Computed values

Formula	Symmetry	Functional	Calculated band gap in the cell [eV]
Cu2CdGeSe2S2	C2	HSE06, with r2SCAN's spin-orbit correction	1.19
Cd3BeTe4	No. 36	HSE06, with r2SCAN's spin-orbit correction	1.75